First-principles data

Task: estimate the PBEsol result for TiV4W (F-43m).
Answer: unit cell volume 335.8 Å³ and number of formula units Z 4

Q: What does SevenNet-l3i5+D3(BJ) (machine-learned potential) give for beta-gallium mononitride?
A: The unit cell volume is 92.22 Å³ and the number of atoms in the cell is 8.

Q: What does r²SCAN+rVV10 give for InSn2SbTe5 (Cmc21)?
A: The unit cell volume is 1196 Å³ and the number of formula units Z is 4.

Q: What does PBEsol give for cubic perovskite strontium tin oxide?
A: The unit cell volume is 67.12 Å³ and the number of atoms in the cell is 5.

Task: estimate the MACE-MPA-0 (machine-learned potential) result for Mg2Zn3S5 (R3m).
Answer: unit cell volume (hexagonal axes) 642.6 Å³, number of atoms in the cell 30 and volume per atom 21.42 Å³

Q: What does r²SCAN give for La2GeSiO7 (Cm)?
A: The unit cell volume (Z = 2) is 335.8 Å³.

Q: What does r²SCAN+U give for Cu4OF5 (P2/c)?
A: The unit cell volume is 230.6 Å³, the number of atoms in the cell is 20 and the volume per atom is 11.53 Å³.

Task: estimate the SevenNet-l3i5 (machine-learned potential) result for TaHf2Mo3Al2 (C2).
Answer: unit cell volume 277.5 Å³ and number of formula units Z 2

Task: estimate the r²SCAN result for Sr2TiSnO6 (Fm-3m).
Answer: unit cell volume 508.5 Å³, number of formula units Z 4 and volume per atom 12.71 Å³

Task: estimate the PET-MAD-S 1.6 (machine-learned potential) result for Rb4GaNbF12 (P-3m1).
Answer: unit cell volume 307.1 Å³ and number of atoms in the cell 18

Task: estimate the SevenNet-l3i5 (machine-learned potential) result for Ni2GeSi (Pmn21).
Answer: unit cell volume 102.9 Å³ and number of formula units Z 2

Task: estimate the PBEsol result for rock-salt hafnium(III) nitride.
Answer: unit cell volume (8 atoms) 90.35 Å³